Simulation summary

BaLaGa3O7 (Cmm2) was studied in r²SCAN, where its electron mass (along b) equals 0.38 m_e, its electron mass (along a) equals 0.40 m_e and its electron mass (along c) equals 0.43 m_e.
calcium hafnium platinum germanide (Ca2HfPt4Ge3) (P-4m2) was studied in r²SCAN, where its electrons per atom (filled shells, Ge 4p) equals 3.2 and its band centre from the Fermi level (filled shells, Ge 4p) equals -3.80 eV.
ordered Ge0.5Si2.5C (Pmm2) ([100] axis strained uniaxially by +3.6%) was studied in PBEsol (remark: doubtful: it relaxed to a cell whose proportions differ from the given one's by over 8%), where its lowest optical phonon at the zone centre (negative if imaginary) equals 94.62 cm⁻¹.
Within r2SCAN+rVV10, BaPbCdBr6 (P-31c) is found to have a band centre from the valence band top (filled shells, Cd 4d) of -7.23 eV, an electrons per atom (filled shells, Br 4p) of 5.6 and a band centre from the valence band top (filled shells, Br 4p) of -1.42 eV.
L10 PdMn was studied in PBEsol, where its mean linear thermal expansion at 300 K in the full quasi-harmonic approximation by PBEsol equals 11.3 10⁻⁶/K and its share of the positive part of the expansion at 300 K that modes with a negative Grüneisen parameter cancel, by PBEsol equals 0.00 %.
Within r2SCAN+U, scheelite-type CrTbO4 is found to have a distance to the next valence band of its spin of 1.50 eV.
A (110) slab of calcium zinc silicide (Ca3Zn2Si4) (C2/m) (7.7 Å slab) was studied in r²SCAN, where its density of states within about 0.2 eV of the Fermi level equals 0.275 states/eV per atom.
An isolated sheet of PoHgSe2 (C2/m) (4-layer) was studied in r2SCAN+D3(BJ), where its cleavage energy equals 0.53 J/m².
Within BEEF-vdW, Ti4AuGaC2 (P-6m2) (remark: doubtful: the average over energy may be far from the value at the Fermi level itself, and can even change the other way) is found to have a density of states within about 0.2 eV of the Fermi level of 0.664 states/eV per atom.
Within PBEsol, NaK3Cs2H4Cl2 (C2) is found to have a volume of 29.5 Å³ per atom.
Zr6AuBi2 (P-62m) was studied in SevenNet-0 (machine-learned potential), where its elastic constant C44 equals 18.46 GPa, its Poisson's ratio (Hill average) equals 0.434, its longitudinal speed of sound in a polycrystal equals 3.505 km/s, its transverse speed of sound in a polycrystal equals 1.196 km/s and its elastic Debye temperature equals 141.5 K.
intermetallic BaAuGa2 (Cmcm) was studied in r²SCAN, where its plasma frequency equals 4.30 eV, its rms Fermi velocity equals 6.68 ×10⁵ m/s, its resistivity times mean free path equals 18.6 ×10⁻¹⁶ Ω m², its lowest plasma frequency equals 3.37 eV, its highest plasma frequency equals 4.96 eV and its resistivity times mean free path along best axis equals 14.6 ×10⁻¹⁶ Ω m².
rhodium antimonide (RhSb) (P63/mmc) was studied in r²SCAN, where its resistivity times mean free path along worst axis equals 14.8 ×10⁻¹⁶ Ω m².
zirconium cobalt silicide (ZrCo2Si2) (I4/mmm) was studied in PBEsol, where its formation energy equals -0.89 eV per atom.
Within r²SCAN, ZrPtAu (Cmcm) is found to have a states at the Fermi level of 0.33 per eV per atom.
rubidium lithium gallium bromide (Rb2LiGaBr6) (Fm-3m) was studied in HSE06, where its computed least direct gap equals 2.42 eV and its computed band gap with spin-orbit coupling equals 2.32 eV.
Within HSE06, Ga2BaAs2O7 (R32) is found to have a computed least direct gap of 5.55 eV and a computed band gap with spin-orbit coupling of 5.40 eV.
Within r2SCAN with spin–orbit coupling, magnesium iron cobalt germanide (Mg2FeCoGe2) (Ibam) is found to have an orbital moments (spins along c, Co) of 0.083 μB and an orbital moments (spins along a, Co) of 0.065 μB.
Within r²SCAN, vanadium palladium germanide (V6PdGe) (Pm-3) is found to have a reflectance (450 nm) of 59 %, a reflectance (550 nm) of 63 %, a reflectance (633 nm) of 64 % and a reflectance (650 nm) of 64 %.
Within r2SCAN with spin–orbit coupling, holes in ZrNiSi (Pnma) (remark: The undoped crystal's own electrons and holes change the coefficient by 10 μV/K or more up to 10²¹ per cm³ at 300 K, up to 10²¹ at 600 K and up to 10²¹ at 900 K, and the second set's often at heavier doping and lower temperature too. Those values, of which some even have their sign reversed, hang on the overlap, and on giving electrons and holes the same relaxation time. HSE06 gives these bands no gap) is found to have a Seebeck coefficient at 900 K (doping 1e+18 per cm³) of -56 μV/K, a Seebeck coefficient at 900 K (doping 1e+19 per cm³) of -56 μV/K, a Seebeck coefficient at 900 K (doping 1e+20 per cm³) of -53 μV/K and a Seebeck coefficient at 900 K (doping 1e+21 per cm³) of -14 μV/K.
Within r2SCAN+rVV10, barium calcium magnesium selenide (BaCa2MgSe4) (Cmcm) is found to have an energy above hull of 48 meV/atom, a cohesive energy of 4.50 eV/atom and a density of 4.16 g/cm³.
potassium lithium neptunium bromide (KLi2NpBr6) (R3) was studied in r2SCAN+rVV10, where its electron density of states mass equals 24 m_e, its effective density of conduction states at 300 K equals 3e+21 per cm³, its distance to the next conduction band of its spin equals 0.07 eV, its distance to the conduction bottom of the other spin equals 0.79 eV, its hole density of states mass equals 22 m_e and its effective density of valence states at 300 K equals 2.6e+21 per cm³.
Within PBEsol, zirconium tantalum cobalt silicide (ZrTaCoSi2) (I-4m2) is found to have a volume of 15.5 Å³ per atom.
Within PBEsol, InBSb2 (Pmm2) (remark: without LO-TO splitting) is found to have a highest zone-center phonon of 211 cm⁻¹.